Simulation summary

Formula; Space group; Theory; Result
ZnGa4As4S; No. 160; r²SCAN; "unit cell volume (hexagonal axes) 665.7 Å³; number of formula units Z 3; volume per atom 22.19 Å³"
Sr4CdHgAs4; Cm; r²SCAN; "unit cell volume 579.2 Å³; number of formula units Z 2"
HgPt5Pd2; No. 139; PBEsol; "unit cell volume (Z = 2) 246.4 Å³; volume per atom 15.40 Å³"
LaGd2Mg3Ir2Pt; No. 38; r²SCAN; "unit cell volume 387.4 Å³; number of formula units Z 2; volume per atom 21.52 Å³"
ordered Cd0.75Zn0.25S; No. 25; MACE-MPA-0 (machine-learned potential); "unit cell volume 196.9 Å³; number of atoms in the cell 8"
RbVMoO6; Pnma; r²SCAN; "unit cell volume 547.9 Å³; number of formula units Z 4"
Hf6CoGa2; No. 189; r²SCAN; "unit cell volume 171.7 Å³; number of formula units Z 1"
T′-La2CuO4; I4/mmm; HISS; "unit cell volume 199.1 Å³; number of formula units Z 2"
Ba2LuPdO6; No. 225; r²SCAN+rVV10; unit cell volume (40 atoms) 560.5 Å³
Ca3Y4S8; No. 12; r²SCAN; "unit cell volume (30 atoms) 696.9 Å³; volume per atom 23.23 Å³"
CsHf2V3O12; R-3c; r²SCAN+U; "unit cell volume (hexagonal axes, 108 atoms) 1835 Å³; volume per atom 16.99 Å³"
HfTa2Ge6; C222; SevenNet-l3i5 (machine-learned potential); "unit cell volume (18 atoms) 304.0 Å³; volume per atom 16.89 Å³"